Simulation summary

| formula | space group | case | functional | AMSET hole drift mobility at T = 900 K [cm²/Vs] | hole mobility μh at 900 K along the second-highest-mobility axis (AMSET) [cm²/Vs] | relative contribution of polar optical phonons to hole scattering in the pure crystal at 900 K [%] | polar optical phonon scattering rate of holes in the pure crystal at 900 K [per ps] | μh (p = 10¹⁹ cm⁻³, 900 K, AMSET) [cm²/Vs] | AMSET electrical conductivity at 900 K for a hole concentration of 10¹⁹ cm⁻³ [S/cm] |
|---|---|---|---|---|---|---|---|---|---|
| CuAuGaAlTe4 | I-4 | temperature: 900, bands: hse06, carriers: holes, doping: 19 | AMSET without the carriers' screening of phonons (r²SCAN's bands fitted to HSE06's, with spin-orbit coupling) | 40 | 38 | 90 | 72.8 | 34 | 55 |